* hexagonal YFe3 (space group #194): r²SCAN unit cell volume (Z = 6) 378.7 Å³
* orthorhombic Mg2La3Sn (space group #65): r²SCAN unit cell volume 374.2 Å³, number of formula units Z 2
* monoclinic LiCrMo2O8 (space group #12): r2SCAN+U unit cell volume (24 atoms) 307.7 Å³, volume per atom 12.82 Å³
* trigonal Bi2SbTe2S (space group #164): GGA-PBE unit cell volume (Z = 1) 180.8 Å³
* cubic Li2CdPb (space group #216): GGA-PBEsol unit cell volume 322.6 Å³, number of atoms in the cell 16
* A15 Mo3Al (space group Pm-3n): PET-OMat-S (machine-learned potential) unit cell volume (8 atoms) 122.0 Å³
* orthorhombic V3Cr4W5 (space group #44): BEEF-vdW unit cell volume 337.1 Å³, number of formula units Z 2
* Ga7P5Sb2 (space group R3m): GGA-PBEsol unit cell volume (hexagonal axes, Z = 3) 939.3 Å³, volume per atom 22.37 Å³
* monoclinic vanadium(V) oxide (space group #14): r2SCAN+D3(BJ) unit cell volume (Z = 2) 199.8 Å³, volume per atom 14.27 Å³
* WMn2B4 (space group Immm): GGA-PBEsol unit cell volume 116.6 Å³, number of atoms in the cell 14
* tetragonal Cs2SrCrCl6 (space group #139): r2SCAN+U+rVV10 unit cell volume (20 atoms) 604.8 Å³
* orthorhombic Zr2RuPtNi2Si4 (space group #21): r²SCAN unit cell volume 292.3 Å³, number of formula units Z 2, volume per atom 14.62 Å³